Co2Ga2Ge in P-3m1 by HSE12 → unit-cell volume (5 atoms) 65.14 Å³, volume per atom 13.03 Å³
Mg3Hg3Se4Te2 in P3m1 by r2SCAN+rVV10 → unit-cell volume (Z = 1) 354.1 Å³, volume per atom 29.51 Å³